{"formula": "Fe₅Ir₄", "sg": "#139", "xc": "vdW-DF", "remark": "not the ground state", "total magnetic moment [μB per formula unit]": 12.62}
{"formula": "Zr₃Os₄Si₂", "sg": "#189", "xc": "PBE", "total magnetic moment [μB per formula unit]": 0.00}
{"formula": "EuB₈O₇N₄", "sg": "#1", "xc": "r²SCAN", "remark": "the magnetic order is undecided", "total magnetic moment [μB per formula unit]": 6.97}
{"formula": "AgAuNi₂O₄", "sg": "#194", "xc": "r²SCAN", "remark": "another spin order may be lower", "total magnetic moment [μB per formula unit]": 2.02}
{"formula": "Cr₁₂BP₃", "sg": "#1", "xc": "r²SCAN", "total magnetic moment [μB per formula unit]": 0.12}
{"formula": "Mn₂Ni₅P₇", "sg": "#36", "xc": "PBE", "remark": "another spin order may be lower", "total magnetic moment [μB per formula unit]": 0.63}
{"formula": "K₄Ba₄Bi₄HfSn₃O₂₄", "sg": "#69", "xc": "r²SCAN", "total magnetic moment [μB per formula unit]": 0.00}
{"formula": "Cu₂Co₃PtAl₂", "sg": "#47", "xc": "PBEsol", "remark": "doubtful: it relaxed to a cell whose proportions differ from the given one's by over 8%; another spin order may be lower", "total magnetic moment [μB per formula unit]": 3.31}
{"formula": "Co5Cu3Al2", "sg": "Pm", "xc": "PBEsol", "remark": "another spin order may be lower", "total magnetic moment [μB per formula unit]": 6.49}
{"formula": "ThFe", "sg": "#11", "xc": "PBEsol", "total magnetic moment [μB per formula unit]": 0.00}
{"formula": "CuZn2AlS4", "sg": "P-42m", "xc": "HSE06", "total magnetic moment [μB per formula unit]": 0.00}
{"formula": "CsAgNiF₅", "sg": "#74", "xc": "r2SCAN+U", "total magnetic moment [μB per formula unit]": 1.00}
{"formula": "Cd₂GeS₄", "sg": "#82", "xc": "HSEsol", "total magnetic moment [μB per formula unit]": 0.00}
{"formula": "CuPtO₂", "sg": "#47", "xc": "r²SCAN", "total magnetic moment [μB per formula unit]": 0.00}
{"formula": "Sc₅Rh₂", "sg": "#15", "xc": "r²SCAN", "total magnetic moment [μB per formula unit]": 0.00}
{"formula": "Sr₃In₂P₄", "sg": "#15", "xc": "r²SCAN", "total magnetic moment [μB per formula unit]": 0.00}
{"formula": "β-SrCN2", "sg": "R-3m", "xc": "HSEsol", "total magnetic moment [μB per formula unit]": 0.00}
{"formula": "RbEuAs₂O₇", "sg": "#1", "xc": "r²SCAN", "remark": "the magnetic order is undecided", "total magnetic moment [μB per formula unit]": 6.00}
{"formula": "Cs₂KNiF₆", "sg": "#225", "xc": "LDA+U", "total magnetic moment [μB per formula unit]": 1.0}
{"formula": "Tl₂TiO₃", "sg": "#11", "xc": "r²SCAN", "total magnetic moment [μB per formula unit]": 0.00}
{"formula": "CrRuAs₂", "sg": "#26", "xc": "PBEsol", "remark": "another spin order may be lower", "total magnetic moment [μB per formula unit]": 2.31}
{"formula": "Mn₃FeGe₂", "sg": "#72", "xc": "r2SCAN+rVV10", "total magnetic moment [μB per formula unit]": 0.00}
{"formula": "NaNbO2", "sg": "P63/mmc", "xc": "r²SCAN", "total magnetic moment [μB per formula unit]": 0.00}
{"formula": "NaAuSb", "sg": "#59", "xc": "r²SCAN", "total magnetic moment [μB per formula unit]": 0.00}
{"formula": "NaFeO₃", "sg": "#12", "xc": "r²SCAN", "total magnetic moment [μB per formula unit]": 0.00}
{"formula": "NbCo₂Al", "sg": "#123", "xc": "PBEsol", "remark": "other calculations of this phase find no net moment", "total magnetic moment [μB per formula unit]": 1.49}
{"formula": "ZrFe4Pt", "sg": "F-43m", "xc": "r²SCAN", "total magnetic moment [μB per formula unit]": 9.79}
{"formula": "RbI₃Cl₂", "sg": "#11", "xc": "r2SCAN+rVV10", "total magnetic moment [μB per formula unit]": 0.00}
{"formula": "Ca₂YFe₂N₅", "sg": "#71", "xc": "r²SCAN", "total magnetic moment [μB per formula unit]": 0.00}
{"formula": "Na2Mn3F12", "sg": "R3", "xc": "r2SCAN+U", "remark": "the magnetic order is undecided", "total magnetic moment [μB per formula unit]": 5.00}
{"formula": "Cu₂MgZrS₄", "sg": "#82", "xc": "r²SCAN", "total magnetic moment [μB per formula unit]": 0.00}
{"formula": "paramontroseite VO2", "sg": "Pnma", "xc": "r²SCAN", "total magnetic moment [μB per formula unit]": 1.00}